MgZnO2 (space group P3m1) was studied in r²SCAN, where its volume of the conventional unit cell equals 47.23 Å³ and its number of formula units Z equals 1.
Within PBE+D3, naquite (FeSi) is found to have a unit cell volume of 85.28 Å³ and a number of formula units Z of 4.
Within r2SCAN+U+rVV10, Cr3SeI6Br (space group P3m1) is found to have a unit cell volume (Z = 1) of 336.8 Å³.
Rh2As2TeSe (space group P21) was studied in SCAN0, where its cell volume equals 217.6 Å³ and its number of atoms in the cell equals 12.
Within PET-OMat-S (machine-learned potential), MgFeO2 (space group P4/mmm) is found to have a volume of the conventional unit cell of 44.85 Å³ and a number of atoms in the cell of 4.
PdZnInGa (space group I4mm) was studied in r²SCAN, where its cell volume V equals 144.4 Å³ and its number of atoms in the cell equals 8.
Within PET-MAD-S 1.6 (machine-learned potential), rutile-type SiO2 is found to have a unit-cell volume (Z = 2) of 46.75 Å³.
Within r²SCAN, Ba2YbAmO6 (space group C2/m) is found to have a unit-cell volume of 317.4 Å³ and a number of formula units Z of 2.
Within LDA, rock-salt SnSe is found to have a unit cell volume of 204.1 Å³, a number of atoms in the cell of 8 and a volume per atom of 25.52 Å³.
HP-clinoenstatite MgSiO3 was studied in r²SCAN, where its unit-cell volume equals 403.6 Å³, its number of formula units Z equals 8 and its volume per atom equals 10.09 Å³.
Within r²SCAN, MgCo2BiO6 (space group R3) is found to have a cell volume (hexagonal axes, Z = 3) of 302.1 Å³.
Within GGA-PBEsol, Y3HfZn4 (space group P4/mmm) is found to have a cell volume V of 164.4 Å³ and a number of formula units Z of 1.
Ag2YScO4 (space group C2/m) was studied in GGA-PBE, where its conventional cell volume (16 atoms) equals 247.5 Å³.
Within LDA, CuInSiS4 (space group I-4) is found to have a volume of the unit cell (Z = 2) of 287.1 Å³.
Within r²SCAN, CuGe2SSe2 (space group Imm2) is found to have a unit-cell volume (Z = 2) of 227.0 Å³.
Within r2SCAN+rVV10, Pb2Mn3Ge2O12 (space group R-3) is found to have a unit cell volume (hexagonal axes) of 780.3 Å³ and a number of atoms in the cell of 57.